Task: estimate the DFT-r2SCAN result for Cu$_2$O$_2$F [C2/c].
Answer: Drude plasma frequency 0.93 eV, rms Fermi velocity ⟨v_F²⟩^(1/2) 1.75 ×10⁵ m/s, ρ$_0$ × λ 104 ×10⁻¹⁶ Ω m², min. plasma freq. 0.43 eV, ħω_p (max) 1.32 eV and ρ × λ (best axis) 55.4 ×10⁻¹⁶ Ω m²

Task: estimate the DFT-r2SCAN result for ScPTe [Pnma].
Answer: Drude plasma frequency 0.48 eV, rms Fermi velocity ⟨v_F²⟩^(1/2) 2.26 ×10⁵ m/s, ρ$_0$ × λ 554 ×10⁻¹⁶ Ω m², min. plasma freq. 0.44 eV, ħω_p (max) 0.52 eV and ρ × λ (best axis) 441 ×10⁻¹⁶ Ω m²

Task: estimate the r2SCAN+rVV10 result for La$_6$SbAs$_2$S$_3$ [C2/m].
Answer: Drude plasma frequency 3.50 eV, rms Fermi velocity ⟨v_F²⟩^(1/2) 5.87 ×10⁵ m/s, ρ$_0$ × λ 24.6 ×10⁻¹⁶ Ω m², min. plasma freq. 3.29 eV, ħω_p (max) 3.87 eV and ρ × λ (best axis) 21.0 ×10⁻¹⁶ Ω m²

Q: What does DFT-r2SCAN give for Ba$_2$RhAu$_3$In$_4$ [P-4m2]?
A: The Drude plasma frequency is 4.17 eV, the rms Fermi velocity ⟨v_F²⟩^(1/2) is 5.70 ×10⁵ m/s, the ρ$_0$ × λ is 16.7 ×10⁻¹⁶ Ω m², the min. plasma freq. is 2.80 eV, the ħω_p (max) is 4.71 eV and the ρ × λ (best axis) is 12.9 ×10⁻¹⁶ Ω m².